trigonal Nb2VTe4Se2 (space group P3m1) by r2SCAN+rVV10 => formation energy -0.6 eV/atom
tetragonal Rb2SnBr2Cl4 (space group I4/mmm) by r2SCAN+rVV10 => formation energy -1.7 eV/atom
monoclinic AcGaS3 (space group C2/m) by r2SCAN+rVV10 => formation energy -1.7 eV/atom
tetragonal Rb4InI5 (space group I4) by r2SCAN+rVV10 => formation energy -1.5 eV/atom
Zn6S5Se (space group P31m) by r2SCAN+D3(BJ) => formation energy -1.0 eV/atom
ZrAgAl (space group Cmcm) by PET-OMAD-S (machine-learned potential) => formation energy -0.3 eV/atom
triclinic TaNbW4 (space group P-1) by AM05 (remark: doubtful: it includes the strain energy of another functional's geometry) => formation energy -0.1 eV/atom
tetragonal CrFe3Ni12 (space group P4/mmm) by r2SCAN => formation energy -0.1 eV/atom
cubic PtGaSn (space group F-43m) by r2SCAN => formation energy -0.5 eV/atom
monoclinic Cs5Na3Te8 (space group Cm) by PET-OMat-S+D3(BJ) (machine-learned potential) => formation energy -0.8 eV/atom
trigonal Rb4InHf3SbO12 (space group P3m1) by r2SCAN => formation energy -2.6 eV/atom
monoclinic KH2At (space group P21/m) by r2SCAN+rVV10 => formation energy -0.7 eV/atom
Y2AgNiO5 (space group Pbcm) by r2SCAN+U => formation energy -2.4 eV/atom
monoclinic CoRhF6 (space group C2) by r2SCAN+U => formation energy -2.0 eV/atom
triclinic NiMo3Te4 (space group P-1) by r2SCAN+rVV10 => formation energy -0.2 eV/atom
triclinic Li11Ni5Ge4O17F3 (space group P-1) by r2SCAN => formation energy -2.0 eV/atom
monoclinic CeGdCl3 (space group C2/m) by r2SCAN+U => formation energy -2.1 eV/atom
orthorhombic TlIn4Br5 (space group Immm) by r2SCAN+rVV10 => formation energy -0.7 eV/atom
TaPt2 (space group I4/mmm) by PET-MAD-S 1.6 (machine-learned potential) => formation energy -0.8 eV/atom
Sr2HfO4 (space group Pbam) by r2SCAN => formation energy -3.4 eV/atom
YRu2B2 (space group Fddd) by r2SCAN => formation energy -0.6 eV/atom
monoclinic MgRh (space group C2/m) by r2SCAN => formation energy -0.4 eV/atom
tetragonal Al5GaSn (space group P4/mmm) by r2SCAN => formation energy 0.2 eV/atom
tetragonal IrCo4Al5 (space group P4/mmm) by HSE06 => formation energy -0.6 eV/atom